| Formula | Symmetry | Functional | ΔE_hull [meV atom⁻¹] | Cohesive energy [eV atom⁻¹] | DOS at the Fermi level [per eV per atom] | Bare Sommerfeld coefficient [mJ/(mol K²)] | Volumetric mass density [g/cm3] |
|---|---|---|---|---|---|---|---|
| Sr4RhPd | C2/c, No. 15 | r2SCAN | 45 | 3.08 | 0.54 | 7.62 | 4.67 |
| Mn3CoSi4 | R3, No. 146 | r2SCAN | 44 | 4.47 | 0.37 | 6.88 | 6.07 |